Simulation summary

Task: estimate the DFT-r2SCAN result for BaGaGe5 (Cm).
Answer: magnetization M 0.0 μB per atom

Task: estimate the DFT-r2SCAN result for AgCa2Si3 (Fmmm, orthorhombic).
Answer: magnetization M 0.0 μB per atom

Q: What does r2SCAN+rVV10 give for INa (P6_3/mmc, hexagonal)?
A: The magnetization M is 0.0 μB per atom.

Q: What does DFT-PBE give for FeNi (P4/nmm, tetragonal)?
A: The magnetization M is 1.6 μB per atom.
Experiment gives Fe0.5Ni0.5 (alloy, Fm-3m) a saturation moment per atom of 1.56 μB (single crystal, 300 K, disordered, volume magnetization).

Q: What does r2SCAN+rVV10 give for CsI3Pb (P6_3/mmc, hexagonal)?
A: The magnetization M is 0.0 μB per atom.

Task: estimate the DFT-r2SCAN result for Ni2O11Sr4V2 (R-3m, rhombohedral).
Answer: magnetization M 0.0 μB per atom

Task: estimate the DFT-r2SCAN result for OsPbPdPt7 (I4/mmm, tetragonal).
Answer: magnetization M 0.0 μB per atom

Q: What does DFT-r2SCAN give for O4WZn (C2/m, monoclinic)?
A: The magnetization M is 0.0 μB per atom.

Task: estimate the r2SCAN+rVV10 result for Na2S4Zn3 (Ibam, orthorhombic).
Answer: magnetization M 0.0 μB per atom

Q: What does r2SCAN+rVV10 give for SSiZr (P4/nmm, tetragonal)?
A: The magnetization M is 0.0 μB per atom.

Q: What does DFT-r2SCAN give for CuGa4S8Zn (P1, triclinic) (remark: the magnetic order is undecided)?
A: The magnetization M is 0.0 μB per atom.

Q: What does DFT-r2SCAN give for Sr3N2(CN2)2 (P-1)?
A: The magnetization M is 0.0 μB per atom.